[hybrid DFT (HSE06)] ScTiSbO₆ [P-31c], Cr atom occupying a Sc lattice site (Cr_Sc): E(0/-) - E_VBM = 4.05 eV, E_CBM - E(0/-) = 0.39 eV
[DFT (r2SCAN)] CaNiRhSi₂ [I-4m2]: absolute value of eQV_zz/h at the nickel nucleus = 4.08 MHz, highest nuclear quadrupole resonance frequency of nickel = 2.04 MHz, electric field gradient V_zz at Rh = -3.38 ×10²¹ V/m², EFG asymmetry parameter η at the Rh site = 0.00, electric field gradient V_zz at Si = -1.36 ×10²¹ V/m², EFG asymmetry parameter η at the Si site = 0.83
[r2SCAN+U shifted to the HSE06 gap] Fe₂OF₃ [Imma]: static refractive index n(0) = 1.84, ε_∞ = 3.40, index of refraction at 589 nm = 1.95, Δn(λ → ∞) = 0.226, 589 nm birefringence = 0.323, direct optical absorption onset E_onset at 1 μm⁻¹ = 2.79 eV
[MGGAC] nickel selenide (NiSe) [R-3m], Cu atom occupying a Ni lattice site (Cu_Ni), substitution level 1/14: N(E) within ~0.4 eV of E_F = 0.752 states/eV per atom